Simulation summary

PET-OMat-S (machine-learned potential) gives TiMoFe2 (P4/mmm, no. 123) a unit cell volume of 51.51 Å³ and a number of formula units Z of 1.
PET-OMat-S (machine-learned potential) gives InSnSb2 (R-3m, no. 166) a unit cell volume (hexagonal axes, 12 atoms) of 348.8 Å³.
PET-OMAD-S (machine-learned potential) gives Mg2ZnPb2 (P2/c) (remark: doubtful: it relaxed to a cell whose proportions differ from the given one's by over 8%) a unit cell volume (Z = 2) of 249.5 Å³.
r2SCAN gives Ta2WGe2 (P4/mbm, no. 127) a unit cell volume of 160.5 Å³ and a number of atoms in the cell of 10.
r2SCAN predicts that LaPdZnSi2 (I-4m2, no. 119) has a unit cell volume (10 atoms) of 182.1 Å³.
WC gives ZrCo6Si5Ge (P6mm, no. 183) a unit cell volume of 156.0 Å³ and a number of formula units Z of 1.
r2SCAN gives Zn3Ge3N4 (P21) a unit cell volume of 1019 Å³ and a number of formula units Z of 8.
optB88-vdW gives NbVN (P31m, no. 157) a unit cell volume (Z = 3) of 108.4 Å³ and a volume per atom of 12.05 Å³.
r²SCAN+rVV10 gives In2Al2SeTe3 (P3m1, no. 156) a unit cell volume of 254.1 Å³ and a number of atoms in the cell of 8.
PET-MAD-S 1.6 (machine-learned potential) predicts that Na2PbGeSe4 (Cm, no. 8) has a unit cell volume (16 atoms) of 408.4 Å³.
Stillinger-Weber (force field) predicts that Cd2ZnS2Se (P3m1, no. 156) has a unit cell volume (6 atoms) of 144.9 Å³.
PBE+D3 gives zinc-blende SnSi a unit cell volume of 223.8 Å³ and a number of formula units Z of 4.
MACE-MPA-0 (machine-learned potential) predicts that InGa4BP6 (Cm, no. 8) has a unit cell volume of 486.7 Å³ and a number of atoms in the cell of 24.
SevenNet-l3i5 (machine-learned potential) gives CdSnO3 (C2/m) a unit cell volume of 290.6 Å³ and a number of atoms in the cell of 20.
r2SCAN predicts that NaAlBr4 (sodium aluminum bromide) (I4_1/a, no. 88) has a unit cell volume (Z = 4) of 827.0 Å³ and a volume per atom of 34.46 Å³.
r2SCAN gives double perovskite Sr2GdSbO6 a unit cell volume of 286.6 Å³ and a number of atoms in the cell of 20.
r2SCAN predicts that cubic SrSnO3 (Pm-3m) has a unit cell volume of 67.26 Å³ and a number of formula units Z of 1.
r2SCAN gives KFe2S4 (I4/m, no. 87) a unit cell volume (Z = 2) of 331.9 Å³.
PBE gives BaCaNb2O6 (P4/mmm, no. 123) a unit cell volume of 135.3 Å³ and a number of formula units Z of 1.
r²SCAN+rVV10 gives Mo6AsTe6Br (R-3) a unit cell volume (hexagonal axes, Z = 6) of 2097 Å³.
PET-OMat-S (machine-learned potential) predicts that Nb5V2 (I4/mmm) has a unit cell volume (14 atoms) of 237.9 Å³.
PBEsol predicts that Ti6CuRu2Zn3 (Cmmm, no. 65) has a unit cell volume (Z = 2) of 348.5 Å³.
r2SCAN predicts that AgOs(PO4)2 (C2/m) has a unit cell volume of 321.4 Å³ and a number of formula units Z of 2.
vdW-DF-C09 gives SrLa2O4 (C2/m, no. 12) a unit cell volume (Z = 4) of 489.8 Å³ and a volume per atom of 17.49 Å³.
r2SCAN gives Ba2Al3InSe4Te4 (Pm, no. 6) a unit cell volume of 472.5 Å³, a number of atoms in the cell of 14 and a volume per atom of 33.75 Å³.
r2SCAN gives TlMg6Zn7Te7Se7 (R3) a unit cell volume (hexagonal axes, Z = 6) of 4738 Å³.
PBE predicts that LiHS (lithium bisulfide) (Pcca, no. 54) has a unit cell volume of 384.3 Å³, a number of atoms in the cell of 24 and a volume per atom of 16.01 Å³.
r2SCAN predicts that Li5Zn2Ni3In5O15 (Imm2, no. 44) has a unit cell volume of 613.2 Å³ and a number of formula units Z of 2.
r2SCAN gives TiTaNiAl5 (P4/mmm, no. 123) a unit cell volume of 120.9 Å³ and a number of formula units Z of 1.
MACE-MPA-0 (machine-learned potential) predicts that NaScCu2Cl6 (R-3, no. 148) has a unit cell volume (hexagonal axes) of 737.3 Å³, a number of atoms in the cell of 30 and a volume per atom of 24.58 Å³.
PET-OMat-S (machine-learned potential) predicts that TiNb2Ru3 (P4/mmm, no. 123) has a unit cell volume (Z = 1) of 93.49 Å³.
SevenNet-l3i5 (machine-learned potential) predicts that Ge3N4 (trigermanium tetranitride) (I-43d, no. 220) has a unit cell volume (28 atoms) of 324.7 Å³.